Calculated properties

hybrid DFT (HSE06) run on rhombohedral Mg6Al7 (R-3m), XPS Mg 2p3/2 signal finished: electron binding energy with the Fermi level taken as zero = 49.77 eV
DFT (r2SCAN) run on gamma-CuTi-type TiAg, XPS Ag 3d signal, reference: silver, in space group 225 finished: electron binding energy with the Fermi level taken as zero = 368.62 eV, chemical shift of the core level = 0.32 eV, core-level binding energy shift due to initial-state effects = 0.39 eV, final-state contribution to the core-level shift = -0.07 eV
DFT (r2SCAN) run on rhombohedral Au5Sn (R32), XPS Au 4f signal, reference: gold, in space group 225 finished: electron binding energy with the Fermi level taken as zero = 84.10 eV, chemical shift of the core level = 0.10 eV, core-level binding energy shift due to initial-state effects = 0.07 eV, final-state contribution to the core-level shift = 0.03 eV